Computed values

formula & symmetry & functional & electrons per atom (filled shells, Mn 3d) & band centre from the valence band top (filled shells, Mn 3d) [eV] & electrons per atom (filled shells, P 3p) & band centre from the valence band top (filled shells, P 3p) [eV] & electrons per atom (filled shells, O 2p) & band centre from the valence band top (filled shells, O 2p) [eV] \\
\hline
Mn3(PO4)2 & P21/c, #14 & r2SCAN+U & 5.2 & -2.36 & 1.0 & -6.37 & 5.1 & -4.15 \\